Computed values

We ran r2SCAN + SOC on Fe4 Sc1 Y1 (space group F-43m) and found that its μ₀M_spin is 0.88 T.
We ran r2SCAN + SOC on Ba1 Cu1 S3 V1 (space group Cmcm) and found that its μ₀M_spin is 0.19 T.
When Co1 Pd1 (space group P4/mmm) is calculated with r2SCAN + SOC, the μ₀M_spin is 1.07 T. As measured, Co1 Pd1 (phase not stated) has a saturation moment per atom of 1.16 μB.
We ran r2SCAN + SOC on Fe1 Pt2 V2 (space group C2/m) and found that its μ₀M_spin is 0.08 T.